Computed values

At the r2SCAN meta-GGA level, DyCuGe [P6₃mc] shows a cell volume V of 112.3 Å³ and a number of formula units Z of 2.

At the r²SCAN+D3(BJ) level, C₁₀H₄Cl₂N₄Te₄ [P2₁/c] shows a unit cell volume of 756.7 Å³ and a number of formula units Z of 2.